{"formula": "TiV₅W₃Ag intermetallic", "sg": "Cmme, orthorhombic", "case": "(001) slab", "xc": "r²SCAN", "surface energy [J/m^2]": 0.9}